First-principles data

## CrSbF$_6$ (R$\bar{3}$, rhombohedral)
PBEsol+U results
remark: another spin order may be lower
magnetic moment per formula unit: 3.00 μB

## Nb$_2$SeS$_2$ (C222$_1$, orthorhombic)
r2SCAN+rVV10 results
magnetic moment per formula unit: 0.00 μB

## Rb$_{16}$K$_7$SrRh$_8$Cl$_{48}$ (Cm, monoclinic)
DFT (r2SCAN) results
remark: the magnetic order is undecided
magnetic moment per formula unit: 1.00 μB

## CuZn$_5$O$_6$ (P3m1, trigonal)
vdW-DF-C09 results
magnetic moment per formula unit: 0.00 μB

## ZrTi$_2$Bi (Cmcm, orthorhombic)
DFT (r2SCAN) results
magnetic moment per formula unit: 0.00 μB

## RhCo$_3$Ni$_2$ (Pm, monoclinic)
DFT (r2SCAN) results
remark: another spin order may be lower
magnetic moment per formula unit: 8.04 μB

## YSiTe (P4/nmm, tetragonal)
r2SCAN+D4 results
magnetic moment per formula unit: 0.00 μB

## Mg$_2$SnGeN$_4$ (Pmn2$_1$, orthorhombic)
r2SCANh results
magnetic moment per formula unit: 0.00 μB

## ScCoC$_2$ (Amm2, orthorhombic)
DFT (r2SCAN) results
magnetic moment per formula unit: 0.00 μB

## YbMn2As2 (P-3m1)
DFT (r2SCAN) results
magnetic moment per formula unit: 0.00 μB

## Sr$_2$P$_2$Se$_6$ (P2$_1$/c, monoclinic)
DFT (r2SCAN) results
magnetic moment per formula unit: 0.00 μB

## Ca$_2$AlSbO$_6$ (P2$_1$/c, monoclinic)
r2SCAN+rVV10 results
magnetic moment per formula unit: 0.00 μB

## MoSi$_2$O$_7$ (Cccm, orthorhombic)
r2SCAN+U results
magnetic moment per formula unit: 0.00 μB

## V$_6$AlGa (P$\bar{4}$m2, tetragonal)
DFT (PBEsol) results
magnetic moment per formula unit: 0.00 μB

## B2 ScPt (Pm-3m)
DFT (PBEsol) results
magnetic moment per formula unit: 0.00 μB

## iron(II) oxide (FeO) (P6$_3$/mmc, hexagonal)
DFT (r2SCAN) results
remark: other calculations of this phase find no net moment
magnetic moment per formula unit: 4.03 μB